Q: What does rVV10 give for H3 I1 O1 in #160 (remark: doubtful: it relaxed to a cell whose proportions differ from the given one's by over 8%)?
A: The lowest ω_opt(Γ) (< 0 if imaginary) is 144.4 cm⁻¹.

Q: What does r²SCAN give for Ba2 Hf1 S2 Se2 in #139?
A: The lowest ω_opt(Γ) (< 0 if imaginary) is 59.85 cm⁻¹.

Task: estimate the PET-MAD-S 1.6 (machine-learned potential) result for InGa2B2P5 in R3m.
Answer: lowest ω_opt(Γ) (< 0 if imaginary) 55.63 cm⁻¹

Task: estimate the r²SCAN result for Cd1 Mg1 P4 Si2 in #82.
Answer: lowest ω_opt(Γ) (< 0 if imaginary) 92.03 cm⁻¹, directionally averaged lattice thermal conductivity κL at 300 K 13.43 W/(m·K), phonon thermal conductivity perpendicular to the c-axis at 300 K 13.65 W/(m·K), κph ∥ c at 300 K 12.98 W/(m·K) and average κL at 300 K (isotopically pure) 13.80 W/(m·K)

Task: estimate the GGA-PBEsol result for LiAg2SbS4 in I-4 (-1% uniaxial strain along [110]).
Answer: lowest ω_opt(Γ) (< 0 if imaginary) 27.13 cm⁻¹

Q: What does PET-MAD-S 1.6 (machine-learned potential) give for alpha-tin(II) sulfide in #62 (-1.5% uniaxial strain parallel to [010])?
A: The lowest ω_opt(Γ) (< 0 if imaginary) is 33.62 cm⁻¹.

Task: estimate the r²SCAN result for Cs6 O1 Te2 in #164.
Answer: lowest ω_opt(Γ) (< 0 if imaginary) 20.31 cm⁻¹, average ε∞ 4.029, static refractive index n(0) averaged over directions 2.007 and double refraction (ne − no) 0.005

Q: What does PET-OMat-S (machine-learned potential) give for CaPb3 in Pm-3m (-3% biaxial strain in the (001) plane, other dimensions held)?
A: The lowest ω_opt(Γ) (< 0 if imaginary) is 27.03 cm⁻¹.

Q: What does PET-MAD-S 1.6 (machine-learned potential) give for IrRhZnAl in F-43m?
A: The lowest ω_opt(Γ) (< 0 if imaginary) is 169.1 cm⁻¹.

Q: What does GGA-PBEsol give for ZrTiNb2Si2 in P4mm?
A: The lowest ω_opt(Γ) (< 0 if imaginary) is 136.6 cm⁻¹.

Q: What does HSE give for Au1 La1 S3 Sr1 in #63 (at the lattice parameters of SrYAuS₃)?
A: The lowest ω_opt(Γ) (< 0 if imaginary) is 41.72 cm⁻¹.

Task: estimate the HSE result for Au3 Pd2 in #71.
Answer: lowest ω_opt(Γ) (< 0 if imaginary) 59.62 cm⁻¹

Q: What does MACE-MPA-0 (machine-learned potential) give for BaSnWO6 in P312?
A: The lowest ω_opt(Γ) (< 0 if imaginary) is 78.69 cm⁻¹.

Task: estimate the GGA-PBEsol result for PdPtAgGa in I4/mmm (+2% biaxial strain in the (001) plane).
Answer: lowest ω_opt(Γ) (< 0 if imaginary) 81.54 cm⁻¹

Q: What does HSE give for AuMg5 in P-62m?
A: The lowest ω_opt(Γ) (< 0 if imaginary) is 76.81 cm⁻¹.

Task: estimate the r²SCAN result for Be1 Hg3 S4 in #121.
Answer: lowest ω_opt(Γ) (< 0 if imaginary) 27.46 cm⁻¹